Computed values

| Crystal | Symmetry | Method | Unit-cell volume [Å³] | Number of formula units Z |
|---|---|---|---|---|
| triclinic Bi2O3 | P-1 | r2SCAN+D4 | 346.4 | 4 |